With TPSS, we obtain for InTi (Pmma) a calculated bandgap energy of 0.00 eV. With r2SCAN+rVV10 shifted to the HSE06 gap, we obtain for AuInTe2 (Pbcn) a calculated optical absorption onset relative to Eg of 0.16 eV, a direct absorption edge (α = 10 μm⁻¹) of 2.38 eV, a direct optical absorption coefficient α at λ = 589 nm of 5.2 per μm and an ideal solar cell efficiency for a 0.5 μm thick absorber with direct absorption only of 24.8 %. With r2SCAN+rVV10, we obtain for C20H34N2NiO4P2S4 (P-1) a closest H–C contact distance of 1.08 Å, a closest N–C contact distance of 1.34 Å, a shortest C–C distance of 1.38 Å, a closest C–O contact distance of 1.45 Å, a closest P–O contact distance of 1.59 Å and a closest P–S contact distance of 1.99 Å. Calculations on CuNi (R-3m) with GGA-PBEsol yield a spin-resolved plasma frequency ωp (each spin) of 3.3 eV, a DOS at EF per spin channel of 0.86 per eV per atom, an electron–phonon coupling constant λ for each spin channel of 0.35 and a transport electron-phonon coupling constant for each spin channel of 0.32. Calculations on TlNi2IrO6 (R3) with r2SCAN+U yield a ⟨V_Bader⟩(Tl) of 15.8 Å3, a ⟨V_Bader⟩(Ni) of 8.8 Å3, a ⟨V_Bader⟩(Ir) of 11.6 Å3 and a ⟨V_Bader⟩(O) of 11.2 Å3. With PET-OMAD-S (machine-learned potential), we obtain for CGe13 (I-4m2) a single-crystal elastic constant C44 of 51.46 GPa, a νH of 0.256, a Vickers hardness (empirical model) of 6.395 GPa, a longitudinal sound velocity vl (polycrystalline) of 4.882 km s⁻¹, a transverse acoustic velocity vT in polycrystalline form of 2.796 km s⁻¹ and a Debye characteristic temperature from elastic data of 335.6 K. Calculations on Mg8PdZn2 (C2/m) with r²SCAN yield an elastic stiffness constant C44 of 42.1 GPa, an elastic stiffness constant C55 of 19.8 GPa, an elastic stiffness constant C66 of 29.3 GPa, an elastic stiffness constant C15 of -9.4 GPa, an elastic stiffness constant C25 of -0.9 GPa and an elastic stiffness constant C35 of 8.5 GPa. Calculations on LaNiRhSnAs (P4/nmm) with r²SCAN yield an ε1 at 633 nm of 0.18 and an ε″(633 nm) of 12. With rev-vdW-DF2, we obtain for I6NbV (P-31m) (-0.75% uniaxial strain along [11-20]) a net spin moment of 0.37 μ_B/atom. With r2SCAN+U, we obtain for Ce3AmZr4O14 (R-3m) a Ce magnetic moment of 0.93 μB and an Am magnetic moment of 5.44 μB. With r²SCAN, we obtain for CaPdPt2 (R-3m) an electronic DOS at the Fermi energy of 0.59 per eV per atom. With HSE06, we obtain for K6OBr4 (R-3c) a calculated bandgap energy of 3.04 eV. Calculations on Cu2S3SeSnZn (P1) with PET-MAD-S 1.6 (machine-learned potential) yield a lowest optical phonon frequency at Γ (imaginary shown as negative) of 66.44 cm⁻¹. Calculations on a hydrogen interstitial defect in perovskite BaS3Zr (Pnma) with r2SCAN+rVV10 with HSE06 band edges yield a charge-state transition level (0/+) referenced to the VBM of 1.81 eV and a charge-state transition level (0/+) under the CBM of 0.00 eV. With r²SCAN, we obtain for CaCuGa2 (R-3m) an electronic DOS at the Fermi energy of 0.36 per eV per atom. Calculations on Ga (C2/m) with r²SCAN yield an ε1 at 633 nm of -42 and an ε″(633 nm) of 40. With r2SCAN+rVV10, we obtain for 1L-SnS2/copper (110) (remark: the sheet didn't stay whole) a rigid work of separation of 3.42 J/m2, an out-of-plane spacing between the 2D layer and the electrode of 1.60 Å, a WF of the contact of 4.48 eV and a change in E_vac after adding the 2D layer of 1.13 eV. Calculations on Mg2ZnF6 (P-3m1) (at 300 K) with r²SCAN yield a cubic anharmonicity of the forces at classical thermal amplitudes as a percentage of the harmonic term of 20, a four-phonon scattering as a percentage of all scattering of heat-carrying phonons of 7 and a coherences' conductivity κC as a percentage of total lattice thermal conductivity of 18. Calculations on Cu2SSe3SiZn (Cm) with r²SCAN (remark: signs depend on the cell's orientation) yield a Pockels coefficient r42 of -1.66 pm/V, a Pockels coefficient r23 of -1.42 pm/V, a Pockels coefficient r51 of 1.29 pm/V, a Pockels coefficient r13 of 1.07 pm/V, a Pockels coefficient r33 of -0.46 pm/V and a Pockels coefficient r11 of -0.34 pm/V. Calculations on Co3N (P6_322) with LDA yield a near-Fermi-level density of states (DOS, window half-width ≈ 0.2 eV) of 1.136 states/eV per atom, a near-EF spin polarization of -47.43 % and a largest local spin magnetic moment μ_spin of 0.892 μB. With GGA-PBEsol, we obtain for CN2Ta2Ti (Ama2) a lowest optical phonon frequency at Γ (imaginary shown as negative) of 112.5 cm⁻¹, an electron-phonon interaction constant lambda of 0.788 and an electron mean free path at 300 K of 3.186 nm. Calculations on B1 AlP with PET-OMat-S (machine-learned potential) yield a mean atomic volume of 16.2 A^3/atom. Calculations on boron on the silicon site paired with titanium on the hafnium site in HfO4Si (I4_1/amd) with r²SCAN (remark: the host may rearrange around B_Si–Ti_Hf(+1); the host may rearrange around B_Si–Ti_Hf(+2)) yield a charge-state transition level (+/2+) referenced to the VBM of -0.37 eV. With r²SCAN, we obtain for CuNiRh6 (C2/m) (remark: metallic, and in good metals electrons carry most of the heat) a bulk-to-shear modulus ratio of 2.05, a longitudinal wave speed cL of 5.99 km s⁻¹, a S-wave velocity VS of 3.26 km s⁻¹, an average sound speed v_avg of 3.63 km s⁻¹, a Debye temperature of 458 K and a κ_min of 1.2 W/(m K).